DFT results

At the r2SCAN+rVV10 level, the rhombohedral CaSnF6 (01-12)/monoclinic La2Si2O7 (001) interface shows a work of separation W_sep of 1.14 J/m^2, a d_min (film–substrate) of 1.98 Å and an interfacial dipole energy of 0.11 eV. At the r2SCAN+rVV10 level, C26H32Cd2N6O12 in No. 2 shows a bulk modulus of 18 GPa.